Computed values

Sc₂S₅ [P1̄, no. 2] by r²SCAN+rVV10 => cell volume 1383 Å³, number of formula units Z 9
Ti₆ZnSb₂ [P6̄2m, no. 189] by HISS+SOC => cell volume 158.7 Å³, number of formula units Z 1